Simulation summary

With r2SCAN meta-GGA, we obtain for Na4Np3PuS8 (R-3m, #166) a magnetization M of 1.06 μ_B/atom.

With r2SCAN+rVV10 with HSE06 band edges, we obtain for a N-on-Se substitution in ordered RbSbSe1.5S0.5 (P1, #1) (1a site at (0.8, 0.63, 0.46)) (remark: further charges may be stable) a number of unpaired spins in charge state 0 of 1 and a number of unpaired spins in charge state -1 of 0.00.

Calculations on IrBr3 (C2/m) (at 600 K) with r2SCAN+rVV10 yield a κ-weighted median phonon group velocity for transport along the most conductive direction of 1.6 km s⁻¹ and a median heat-carrier lifetime in the most thermally conductive direction of 11 ps.

Calculations on Na4HgP2 (R-3m, #166) with GGA-PBEsol yield a formation energy per atom of -0.34 eV atom⁻¹.

With r2SCAN meta-GGA, we obtain for Pd7Ga2O10 (C2/m) a mass density of 7.34 g cm⁻³, a decomposition energy (negative if stable) of 44 meV atom⁻¹, an E_coh of 4.22 eV atom⁻¹ and a DOS at EF of 0.09 per eV per atom.

With r2SCAN+rVV10, we obtain for GaSnSe2 (I4/mcm, #140) a tin 5p band centre (filled states only, Fermi level at zero) of -4.06 eV, a Se 4p orbital occupancy per atom of 4.4 and a selenium 4p band centre (filled states only, Fermi level at zero) of -4.66 eV.

Calculations on a (100)-oriented surface of Rh3GeBi2 (Cmc21, #36) (11.6 Å thick) with HSE06 hybrid DFT (remark: doubtful: it includes the strain energy of another functional's geometry) yield a surface energy per unit area of 0.83 J/m^2.

Calculations on GaCrTeO6 (P42nm, #102) with Boltzmann equation in r2SCAN+U (remark: without scattering by spins) yield a r2SCAN+U Boltzmann-transport phonon thermal conductivity anisotropy factor (highest/lowest direction) at room temperature of 1.13, a lattice thermal conductivity along the least conductive direction at room temperature (BTE, r2SCAN+U) of 25.79 W/(m·K) and a κl,avg at room temperature from r²SCAN+U of 26.9 W/(m·K).

With r2SCAN+rVV10, we obtain for BaAu2GeSe4 (I222, #23) (temp. 300 K) an a-axis lattice thermal conductivity of a single 100 nm grain of 1.2 W/(m·K), a grain-interior phonon thermal conductivity parallel to b at 100 nm grain size of 0.39 W/(m·K) and a lattice thermal conductivity κL of an individual 100 nm crystallite along the c axis of 0.82 W/(m·K).

Calculations on HfNbFe3Cu (R3m, #160) with r2SCAN meta-GGA yield a shear elastic modulus of 77 GPa and an elastic modulus of 199 GPa.

Calculations on Zr2Se (Pnnm, #58) with r2SCAN meta-GGA yield an elastic tensor component C44 of 91.7 GPa, an elastic tensor component C55 of 76.7 GPa and an elastic tensor component C66 of 43.0 GPa.

Calculations on KLa2NbO6 (C2/m, #12) (temp. 600 K) with r2SCAN meta-GGA yield a cutoff frequency for 50% of the phonon heat transport in 100 nm grains of 60 cm^-1 and a cutoff frequency for 90% of the phonon heat transport in 100 nm grains of 316 cm^-1.

Calculations on Ba2Zn(BO3)2 (C2/m, #12) with r2SCAN meta-GGA yield a Ba 5p orbital occupancy per atom of 5.9, a centre of gravity of the occupied Ba 5p states with respect to the top of the valence band of -10.51 eV, a Zn 3d orbital occupancy per atom of 10, a centre of gravity of the occupied Zn 3d states with respect to the top of the valence band of -4.36 eV, a B 2p orbital occupancy per atom of 1.1 and a centre of gravity of the occupied B 2p states with respect to the top of the valence band of -4.11 eV.

Calculations on TiRu5Si4 (P4/mmm) with r2SCAN meta-GGA yield a Ru–Si nearest-neighbor distance of 2.51 Å and a Ti–Ru nearest-neighbor distance of 2.62 Å.

With r2SCAN meta-GGA, we obtain for Sc12Cu5In (Immm, #71) a magnetization M of 0.00 μ_B/atom.

With r2SCAN+U, we obtain for NaCuPd2F8 (C2/m, #12) an electric field gradient (EFG) Vzz at sodium nuclei of 1.08 ×10²¹ V/m², a ηQ(Na) of 0.69, a size of the Na NMR quadrupolar coupling CQ of 2.70 MHz, a highest NQR transition frequency for Na of 1.45 MHz, an electric field gradient (EFG) Vzz at copper nuclei of 27.8 ×10²¹ V/m² and a ηQ(Cu) of 0.17.

With r2SCAN meta-GGA, we obtain for the (112) surface of CaNbO3 (Pnma) a surface energy per unit area of 1.43 J/m^2.

With r2SCAN meta-GGA, we obtain for CaRhP (I41md, #109) (remark: metallic, and in good metals electrons carry most of the heat) a κel at room temperature from the Wiedemann–Franz relation of 11 W/(m·K), a ratio of bulk to shear moduli (K/G) of 2.72, a vl of 5.64 km s⁻¹, a S-wave velocity VS of 2.80 km s⁻¹, a Debye sound velocity vD of 3.14 km s⁻¹, a ΘD of 350 K and a κL,min of 0.88 W/(m·K).

With r2SCAN with HSE06 band edges, we obtain for a C interstitial in silicon carbide (P3m1, #156) a double donor level (+2/+1) above Ev of 0.85 eV, a double donor level (+2/+1) below Ec of 1.78 eV, a donor level (+1/0) below Ec of 1.05 eV, an acceptor level (0/-1) above Ev of 2.59 eV and an acceptor level (0/-1) below Ec of 0.04 eV.

Calculations on YRuGa2 (Pnma, #62) with r2SCAN meta-GGA yield an interband contribution to ε2 at 3 eV of 18 and an interband contribution to ε2 at 5 eV of 8.7.

Calculations on As on O's site in Dy2O3 (Ia-3) (in the growth that favours it most) with r2SCAN with HSE06 band edges (remark: further charges may be stable) yield a formation energy (EF = Eg/2) of 3.22 eV.

With vdW-DF3-opt2, we obtain for GaAl2P2Sb (I-4m2, #119) a harmonic mean of the directional hole effective masses of 0.224 m₀.

With PBE0, we obtain for a C–C defect pair (C(Si)–C(Si)) in alpha-quartz silica (remark: the host may rearrange around C_Si–C_Si(-2); some electrons of C_Si–C_Si(-2) may be the host's own; some electrons of C_Si(-2) may be the host's own; the host may rearrange around C_Si(-2)) an E_bind for C(Si)⁻² + C(Si)⁰ ⇌ (C(Si)-C(Si))⁻² (positive means attraction) of 1.62 eV.

Calculations on Ti12V2Mo2N15 (Immm, #71) with r2SCAN meta-GGA yield a mass density of 5.98 g cm⁻³, a decomposition energy (negative if stable) of 45 meV atom⁻¹, an E_coh of 6.46 eV atom⁻¹ and a DOS at EF of 0.36 per eV per atom.